[DFT-r2SCAN] orthorhombic DyFe₅P₃ (space group Pnma, #62): energy above hull = 13 meV/atom, states at Fermi level = 0.46 per eV per atom, unenhanced Sommerfeld coefficient = 9.81 mJ/(mol K²), density = 7.44 g/cm³, net moment without 4f moments = 0.00 μB per formula unit
[PET-OMat, harmonic, on a structure that the potential relaxed and DFT didn't] trigonal SrNb (space group P3̄m1, #164): ratio of the lowest phonon gap's upper edge to its lower (1 if there is no gap) by a learned potential = 1, zero-point energy by a learned potential = 19.7 meV per atom, vibrational entropy at 298 K by a learned potential = 92.0 J/(mol K)
[DFT-r2SCAN] orthorhombic Ba₂Pt₉Ga₁₆ (space group Immm, #71): energy above hull = 5 meV/atom, cohesive energy = 4.44 eV/atom, states at Fermi level = 0.36 per eV per atom, unenhanced Sommerfeld coefficient = 22.7 mJ/(mol K²), density = 10.83 g/cm³, formation energy with spin-orbit coupling = -0.697 eV/atom
[DFT-r2SCAN] Sc2Rh4Pt2B (space group I4/mmm): energy above hull = 0.0 meV/atom, cohesive energy = 6.20 eV/atom, states at Fermi level = 0.72 per eV per atom, unenhanced Sommerfeld coefficient = 15.21 mJ/(mol K²), density = 11.61 g/cm³, formation energy with spin-orbit coupling = -0.922 eV/atom